DFT results

- orthorhombic Ti2VGa [Ama2]: r2SCAN total magnetic moment 0.00 μB/formula unit
- Cs2Nb3Tc3Se6 [P-6]: r²SCAN+rVV10 total magnetic moment 0.00 μB/formula unit